DFT results

According to r²SCAN, Ca5PtAu2 (Pbam) has a luminous transmittance of a 10 nm thick film of 43 %, a hyperbolic window width of 0.00 eV and a mean imaginary dielectric constant ε₂ due to interband transitions at wavelengths of 800 to 2500 nm of 34.

At the r²SCAN level, CaScAu2 (P4/mmm) shows a luminous transmittance of a 10 nm thick film of 56 %, a hyperbolic window width of 0.00 eV and a mean imaginary dielectric constant ε₂ due to interband transitions at wavelengths of 800 to 2500 nm of 14.